According to a hydrogen-like model (on r2SCAN+rVV10's band mass), sulfur replacing phosphorus in SnZnP2 in P31m, #157 (remark: a hydrogen-like estimate) has a depth of the impurity donor level below the bottom of the conduction band of 0.01 eV and a deepest defect level measured from the nearest band edge of 0.01 eV.